{"formula": "Be2Cu4SnGeS8", "sg": "#5", "xc": "DFT (PBEsol)", "remark": "doubtful: it relaxed to a cell whose proportions differ from the given one's by over 8%", "cell volume V [Å³]": 560.6, "number of formula units Z": 2}
{"formula": "Cs2ZrCl4Br2", "sg": "#12", "xc": "DFT (PBEsol)", "cell volume V (18 atoms) [Å³]": 572.9}
{"formula": "calcite CaCO3", "sg": "R-3c", "xc": "DFT (r2SCAN)", "cell volume V (hexagonal axes, 30 atoms) [Å³]": 370.3}
{"formula": "Cu3BiSe4", "sg": "Pmn21", "xc": "DFT (r2SCAN)", "cell volume V [Å³]": 373.4, "number of atoms in the cell": 16}
{"formula": "LaYAl2O6", "sg": "#44", "xc": "DFT (PBEsol)", "cell volume V (20 atoms) [Å³]": 210.0, "volume per atom [Å³]": 10.50}
{"formula": "HgBe6Te7", "sg": "I-4m2", "xc": "MACE-MPA-0 (machine-learned potential)", "cell volume V (Z = 2) [Å³]": 692.7}
{"formula": "ZnIn2SnN4", "sg": "#82", "xc": "DFT-LDA", "cell volume V [Å³]": 225.3, "number of atoms in the cell": 16}
{"formula": "Sr2IrO4", "sg": "I4/mmm", "xc": "DFT-LDA", "cell volume V (Z = 2) [Å³]": 186.3, "volume per atom [Å³]": 13.31}
{"formula": "Mg3SnS2Te2", "sg": "#123", "xc": "DFT (PBEsol)", "cell volume V (Z = 1) [Å³]": 189.3}
{"formula": "CdZnSSe", "sg": "P3m1", "xc": "DFT (r2SCAN)", "cell volume V [Å³]": 95.41, "number of atoms in the cell": 4, "volume per atom [Å³]": 23.85}
{"formula": "InAl3O6", "sg": "R-3", "xc": "MACE-MPA-0 (machine-learned potential)", "cell volume V (hexagonal axes, 60 atoms) [Å³]": 587.4, "volume per atom [Å³]": 9.789}
{"formula": "ZrAlZn", "sg": "#107", "xc": "DFT (PBEsol)", "cell volume V (Z = 2) [Å³]": 102.2}
{"formula": "ordered Mg0.2Hg0.8Se0.6S0.2Te0.2", "sg": "#20", "xc": "DFT (PBEsol)", "cell volume V (40 atoms) [Å³]": 1146}
{"formula": "ScB4N5", "sg": "#160", "xc": "DFT (PBE)", "cell volume V (hexagonal axes) [Å³]": 219.3, "number of atoms in the cell": 30, "volume per atom [Å³]": 7.310}
{"formula": "Li2MgS2", "sg": "P-3m1", "xc": "hybrid DFT (HSE06)", "cell volume V [Å³]": 79.85, "number of atoms in the cell": 5}
{"formula": "ordered SnZr0.5Ti0.5O3", "sg": "#25", "xc": "DFT (r2SCAN)", "cell volume V [Å³]": 138.2, "number of atoms in the cell": 10}
{"formula": "V9Te8", "sg": "#1", "xc": "r2SCAN+rVV10", "cell volume V (Z = 1) [Å³]": 384.0, "volume per atom [Å³]": 22.59}
{"formula": "delafossite LaCuO2", "xc": "DFT (r2SCAN)", "cell volume V (hexagonal axes, 12 atoms) [Å³]": 217.1, "volume per atom [Å³]": 18.09}
{"formula": "full-Heusler Ru2TiSi", "xc": "DFT (r2SCAN)", "cell volume V [Å³]": 211.7, "number of atoms in the cell": 16}
{"formula": "HfNb3CN3", "sg": "#38", "xc": "DFT (r2SCAN)", "cell volume V [Å³]": 178.8, "number of formula units Z": 2, "volume per atom [Å³]": 11.18}
{"formula": "V5Te8", "sg": "#12", "xc": "r2SCAN+rVV10", "cell volume V (26 atoms) [Å³]": 645.1}
{"formula": "monoclinic WO2", "sg": "#14", "xc": "BLYP", "cell volume V (Z = 4) [Å³]": 139.9}
{"formula": "monoclinic FePO4", "sg": "#14", "xc": "r2SCAN+U", "cell volume V (24 atoms) [Å³]": 332.9, "volume per atom [Å³]": 13.87}
{"formula": "KBaHgSb", "sg": "#216", "xc": "MS2", "cell volume V [Å³]": 567.5, "number of formula units Z": 4}
{"formula": "dolomite CaMg(CO3)2", "sg": "R-3", "xc": "DFT (r2SCAN)", "cell volume V (hexagonal axes, Z = 3) [Å³]": 320.7}
{"formula": "MgSn3", "sg": "P63/mmc", "xc": "DFT (r2SCAN)", "cell volume V [Å³]": 202.8, "number of formula units Z": 2}
{"formula": "ZrWN", "sg": "#129", "xc": "DFT (PBEsol)", "cell volume V [Å³]": 85.11, "number of formula units Z": 2, "volume per atom [Å³]": 14.18}
{"formula": "BaZnO2", "sg": "#152", "xc": "DFT-LDA", "cell volume V (Z = 3) [Å³]": 193.1, "volume per atom [Å³]": 16.09}
{"formula": "Ba2MgBi2", "sg": "Cmc21", "xc": "MACE-MPA-0+D3(BJ) (machine-learned potential)", "cell volume V [Å³]": 777.1, "number of atoms in the cell": 20, "volume per atom [Å³]": 38.86}
{"formula": "LaScO3", "sg": "#105", "xc": "DFT (r2SCAN)", "cell volume V (Z = 8) [Å³]": 533.2, "volume per atom [Å³]": 13.33}
{"formula": "GaSb", "sg": "#36", "xc": "DFT-LDA", "cell volume V (Z = 4) [Å³]": 222.1}
{"formula": "Rb2I2BrCl3", "sg": "#160", "xc": "PET-MAD-S 1.6 (machine-learned potential)", "cell volume V (hexagonal axes) [Å³]": 838.7, "number of formula units Z": 3}